First-principles data

Ba2 In1 Mg4 Sn3 [P4̄m2]
functional: DFT (r2SCAN)
formation energy from the elements: -0.55 eV per atom